Computed values

monoclinic BaN₂ in C2/c | r2SCAN | cell volume V (Z = 4): 221.0 Å³
LiIr2Al in Fm-3m | r2SCAN | conventional cell volume: 203.0 Å³ | number of formula units Z: 4
Ba2ZrSnO6 in P4/mmm | rigid-ion Morse (force field) | unit cell volume: 144.3 Å³ | number of atoms in the cell: 10
trigonal ReAcCaO₆ in P312 | r2SCAN | unit cell volume: 137.6 Å³ | number of atoms in the cell: 9